First-principles data

With hybrid DFT (HSE06), we obtain for Na2InGaH4 (space group Amm2) a lowest optical phonon at the zone centre (negative if imaginary) of -47.18 cm⁻¹.

Calculations on As1 Ge2 P1 Ru4 Sr2 (space group Amm2) ((100) plane strained biaxially by +1%) with DFT (PBEsol) yield a lowest optical phonon at the zone centre (negative if imaginary) of 105.5 cm⁻¹.

With DFT (r2SCAN), we obtain for SrCaMgSe3 (space group C2/c) a lowest optical phonon at the zone centre (negative if imaginary) of -68.53 cm⁻¹.

Calculations on Au1 Cu1 Ge2 Sr1 (space group I-4m2) with DFT (PBEsol) yield a lowest optical phonon at the zone centre (negative if imaginary) of 23.75 cm⁻¹.

Calculations on N3Cl (chlorine azide) (space group Cmc2_1) (under 8 GPa pressure) with PET-OMAD-S+D3(BJ) (machine-learned potential) yield a lowest optical phonon at the zone centre (negative if imaginary) of 109.9 cm⁻¹.

Calculations on Hg1 S2 Zn1 (space group Pna2_1) ((001) plane strained biaxially by -1%) with PET-MAD-S 1.6 (machine-learned potential) yield a lowest optical phonon at the zone centre (negative if imaginary) of 26.95 cm⁻¹.

With DFT (PBEsol), we obtain for Ga1 In2 N4 Sc1 (space group Cm) ((100) plane strained biaxially by -1%) a lowest optical phonon at the zone centre (negative if imaginary) of 114.4 cm⁻¹.

With PET-OMat-S (machine-learned potential), we obtain for In2 K1 Li1 Se4 (space group I-4) (remark: doubtful: it relaxed to a cell whose proportions differ from the given one's by over 8%) a lowest optical phonon at the zone centre (negative if imaginary) of 45.96 cm⁻¹.

Calculations on Be1 S2 Se1 Te1 Zn3 (space group Pmm2) with hybrid DFT (HSE06) yield a lowest optical phonon at the zone centre (negative if imaginary) of 61.08 cm⁻¹.

Calculations on MgSc2B6 (space group P6/mmm) with PET-MAD-S 1.6 (machine-learned potential) yield a lowest optical phonon at the zone centre (negative if imaginary) of 254.0 cm⁻¹.

Calculations on Al1 As1 H1 Na1 (space group P6_3mc) (under 9 GPa pressure) with PBEsol+D3(BJ)-ATM yield a lowest optical phonon at the zone centre (negative if imaginary) of 92.31 cm⁻¹, a mean electronic relative permittivity of 7.253, a long-wavelength refractive index (mean over directions) of 2.693 and a birefringence (extraordinary less ordinary index) of -0.376.

Calculations on YZrSn (space group P4/nmm) with optB88-vdW yield a lowest optical phonon at the zone centre (negative if imaginary) of 72.79 cm⁻¹.

With hybrid DFT (HSE06), we obtain for Cd1 S3 Te1 Zn3 (space group P3m1) (-0.75% uniaxial strain parallel to [1-100]) a lowest optical phonon at the zone centre (negative if imaginary) of 40.30 cm⁻¹.

With DFT (PBEsol), we obtain for Mg1 Pd2 Zr1 (space group P4/mmm) a lowest optical phonon at the zone centre (negative if imaginary) of 100.8 cm⁻¹.

With SevenNet-0 (machine-learned potential), we obtain for ScMo5 (space group C2/m) a lowest optical phonon at the zone centre (negative if imaginary) of 56.38 cm⁻¹.

With hybrid DFT (HSE06), we obtain for ScSi2 (space group Cmcm) (on the lattice of ScGe2) a lowest optical phonon at the zone centre (negative if imaginary) of 94.11 cm⁻¹.

With hybrid DFT (HSE06), we obtain for Zr3NiO (space group Cmcm) (+1.5% biaxial strain in the (010) plane) a lowest optical phonon at the zone centre (negative if imaginary) of 88.23 cm⁻¹.

With PET-OMat-S (machine-learned potential), we obtain for Cu5In (space group C2/m) (+3% biaxial strain in the (001) plane) a lowest optical phonon at the zone centre (negative if imaginary) of 66.35 cm⁻¹.

With DFT (PBEsol), we obtain for Be3 S5 Se1 Zn3 (space group P3m1) ((0001) plane strained biaxially by -2%) a lowest optical phonon at the zone centre (negative if imaginary) of 45.73 cm⁻¹, a mean electronic relative permittivity of 5.985, a long-wavelength refractive index (mean over directions) of 2.446 and a birefringence (extraordinary less ordinary index) of 0.069.

With MACE-MPA-0 (machine-learned potential), we obtain for C1 Ge3 Si2 (space group Imm2) a lowest optical phonon at the zone centre (negative if imaginary) of 100.7 cm⁻¹.

With rVV10, we obtain for Sc2SiGeSe6 (space group R3) (-1.5% biaxial strain in the (0001) plane) a lowest optical phonon at the zone centre (negative if imaginary) of 75.26 cm⁻¹.

Calculations on GaAl3N3Bi (space group P3m1) with r2SCAN+rVV10 yield a lowest optical phonon at the zone centre (negative if imaginary) of 32.09 cm⁻¹.

With DFT (r2SCAN), we obtain for Al1 Ga1 In2 Se4 (space group P1) ((001) plane strained biaxially by +1.6%) (remark: doubtful: this method may have relaxed the cell to another structure than the given one) a lowest optical phonon at the zone centre (negative if imaginary) of 25.25 cm⁻¹.

With rigid-ion Morse (force field), we obtain for Ge1 Mg2 O6 Ti1 (space group C2/m) a lowest optical phonon at the zone centre (negative if imaginary) of 107.5 cm⁻¹.

Calculations on Cs1 O4 Se1 (space group P-1) with DFT (r2SCAN) yield a lowest optical phonon at the zone centre (negative if imaginary) of 40.19 cm⁻¹, a mean electronic relative permittivity of 2.513 and a long-wavelength refractive index (mean over directions) of 1.585.

With DFT (r2SCAN), we obtain for Al1 B3 N4 (space group P-4m2) a lowest optical phonon at the zone centre (negative if imaginary) of 295.8 cm⁻¹, a mean lattice thermal conductivity at 300 K of 227.8 W/(m K), a lattice thermal conductivity across the c axis at 300 K of 265.7 W/(m K), a lattice thermal conductivity along the c axis at 300 K of 152.0 W/(m K) and a mean lattice thermal conductivity at 300 K with a single isotope of each element of 255.6 W/(m K).

With DFT (PBEsol), we obtain for BaSrPt2O6 (space group Amm2) a lowest optical phonon at the zone centre (negative if imaginary) of 87.78 cm⁻¹.

Calculations on C2 Si1 Zr1 (space group P3m1) (under 10 GPa pressure) with PET-OMat-S+D3(BJ) (machine-learned potential) yield a lowest optical phonon at the zone centre (negative if imaginary) of 155.0 cm⁻¹.

With EAM (force field), we obtain for Ta2W2Mo (space group I4mm) (+3% uniaxial strain along [100], other dimensions held) a lowest optical phonon at the zone centre (negative if imaginary) of 88.23 cm⁻¹.

Calculations on Ba1 Na2 Sb2 Sr1 (space group P-4m2) with N12 yield a lowest optical phonon at the zone centre (negative if imaginary) of 52.50 cm⁻¹.

With DFT (r2SCAN), we obtain for Li1 Pb1 Rh1 Zr1 (space group F-43m) a lowest optical phonon at the zone centre (negative if imaginary) of 145.2 cm⁻¹, a mean electronic relative permittivity of 18.41, a long-wavelength refractive index (mean over directions) of 4.290 and a birefringence (extraordinary less ordinary index) of 0.000.

With DFT (LDA), we obtain for Cd1 I6 Pb2 (space group P-31m) ((0001) plane strained biaxially by -2.25%) a lowest optical phonon at the zone centre (negative if imaginary) of 23.48 cm⁻¹.